First-principles data

Compound, Symmetry, Method, Remark, Result
Mg4GaSn3, No. 123, r2SCAN meta-GGA, -, energy above hull 115 meV/atom; cohesive energy 2.52 eV/atom; states at Fermi level 0.36 per eV per atom; unenhanced Sommerfeld coefficient 6.80 mJ/(mol K²); density 4.87 g/cm³; formation energy with spin-orbit coupling -0.084 eV/atom
Rh2PtCu, No. 160, r2SCAN meta-GGA, -, energy above hull 73 meV/atom; cohesive energy 5.13 eV/atom; states at Fermi level 1.25 per eV per atom; unenhanced Sommerfeld coefficient 11.76 mJ/(mol K²); density 14.08 g/cm³; formation energy with spin-orbit coupling -0.017 eV/atom
Ag2V3S6Te, P-62m, PBEsol+DMFT, -, electronic heat capacity coefficient γ 15.12 mJ/(mol K²)
strontium disulfide (SrS2), No. 140, PET-OMAD-S (machine-learned potential), -, entropy at 298.15 K 97.98 J/(mol K)
potassium tetracyanidocuprate(I) (K3Cu(CN)4), No. 161, r2SCAN meta-GGA, -, vibrational entropy (50 K) 48 J/(mol K); vibrational entropy (100 K) 127 J/(mol K); vibrational entropy (200 K) 256 J/(mol K); vibrational entropy (298 K) 347 J/(mol K); vibrational entropy (600 K) 524 J/(mol K); vibrational entropy (1000 K) 664 J/(mol K)
Pt2Ag3Au2, No. 12, r2SCAN meta-GGA, -, energy above hull 50 meV/atom; cohesive energy 3.86 eV/atom; states at Fermi level 0.28 per eV per atom; unenhanced Sommerfeld coefficient 4.69 mJ/(mol K²); density 15.77 g/cm³; formation energy with spin-orbit coupling -0.017 eV/atom
Hf2Pd9In, No. 123, r2SCAN meta-GGA, -, energy above hull 0.0 meV/atom; cohesive energy 5.12 eV/atom; states at Fermi level 0.20 per eV per atom; unenhanced Sommerfeld coefficient 5.6 mJ/(mol K²); density 12.48 g/cm³; formation energy with spin-orbit coupling -0.778 eV/atom
Nb2Mn4Ga3C3, C2/c, r2SCAN meta-GGA, -, energy above hull 52 meV/atom; cohesive energy 5.06 eV/atom; states at Fermi level 0.35 per eV per atom; unenhanced Sommerfeld coefficient 9.8 mJ/(mol K²); density 7.27 g/cm³
Co3Ni4, No. 139, r2SCAN meta-GGA, -, isochoric heat capacity (50 K) 23.1 J/(mol K); isochoric heat capacity (100 K) 88.9 J/(mol K); isochoric heat capacity (200 K) 144.9 J/(mol K); isochoric heat capacity (298 K) 160.3 J/(mol K); isochoric heat capacity (600 K) 170.8 J/(mol K); isochoric heat capacity (1000 K) 172.9 J/(mol K)
CoPt2Pd, No. 123, PBEsol+DMFT, -, electronic heat capacity coefficient γ 45.48 mJ/(mol K²)
"As–Te–S glass (14 at.% As, 54 at.% Te and 32 at.% S)", -, r2SCAN+rVV10, a learned potential made the glass, vibrational entropy at 300 K 5.24 k_B per atom; zero-point energy 25.6 meV/atom
Cu3Sn with Ni on 12 of 30 Cu sites and Zn on 1 of 10 Sn sites, -, r2SCAN meta-GGA, -, volume change on forming from the elements -11.66 %; heat of formation -0.0755 eV/atom; energy above competing phases 0.0718 eV/atom